Computed values

RbAgF$_3$ [I4/mcm] by r2SCAN -> interband ε2 (3 eV) 0.02, interband ε2 (5 eV) 0.13
Ta$_2$V$_3$Fe [R$\bar{3}$m] by r2SCAN -> volume 14.4 Å³/atom